rhombohedral PbCaS2 (lead calcium sulfide) (R-3m, rhombohedral) by DFT (r2SCAN) -> conventional cell volume (hexagonal axes, Z = 3) 300.3 Å³
MgSiO3 (Cc) by DFT (r2SCAN) -> conventional cell volume (Z = 4) 270.8 Å³
monoclinic NbSBr2 (C2, monoclinic) by r2SCAN+D4 -> conventional cell volume (16 atoms) 430.1 Å³
orthorhombic V2O3 (vanadium sesquioxide) (Pnma, orthorhombic) by DFT (PBE) -> conventional cell volume 188.9 Å³, number of formula units Z 4, volume per atom 9.445 Å³
cubic Ti3InO (titanium indium oxide) (Pm-3m, cubic) by hybrid DFT (HSE06) -> conventional cell volume 74.00 Å³, number of formula units Z 1
monoclinic AgCdCl3 (silver cadmium chloride) (C2/m, monoclinic) by PBEsol+D3(BJ) -> conventional cell volume 454.9 Å³, number of formula units Z 4, volume per atom 22.74 Å³
cubic CaCdCu4 intermetallic (F-43m, cubic) by PET-MAD-S 1.6 (machine-learned potential) -> conventional cell volume 368.6 Å³, number of atoms in the cell 24, volume per atom 15.36 Å³
tetragonal Sr2ZrTiO6 (strontium zirconium titanium oxide) (P4/mmm, tetragonal) by DFT (PBE) -> conventional cell volume 133.9 Å³, number of formula units Z 1
hexagonal Au3In intermetallic (P-6m2, hexagonal) by DFT (PBEsol) -> conventional cell volume (Z = 1) 72.82 Å³
monoclinic CaGa2I8 (calcium gallium iodide) (C2/m, monoclinic) by r2SCAN+rVV10 -> conventional cell volume (22 atoms) 947.8 Å³, volume per atom 43.08 Å³
SiC (Cm) by AM05 -> conventional cell volume 124.5 Å³, number of atoms in the cell 12
monoclinic ZrHfSeO5 (Pm, monoclinic) by optPBE-vdW -> conventional cell volume 110.9 Å³, number of atoms in the cell 8